Simulation summary

* V2S3 (R-3c, #167): PBEsol+DMFT electronic heat capacity coefficient γ 5.365 mJ/(mol K²)
* Bi15ScV16O64 (I-4m2, #119): r2SCAN, harmonic ratio of the lowest phonon gap's upper edge to its lower (1 if there is no gap) by r2SCAN 1.55, zero-point energy by r2SCAN 64.1 meV per atom, vibrational entropy at 298 K by r2SCAN 2323 J/(mol K)